Calculated properties

Compound	Symmetry	Theory	Unit cell volume [Å³]	Number of formula units Z
TmMn6Ga2Sn4	P6/mmm	DFT-r2SCAN	234.0	1